First-principles data

Task: estimate the PBE0 result for zinc-blende copper(I) fluoride.
Answer: cell volume 115.1 Å³ and number of atoms in the cell 8

Task: estimate the DFT-PBEsol result for SnPb₃Ge₄Si₄ (space group P1).
Answer: cell volume 317.3 Å³ and number of formula units Z 1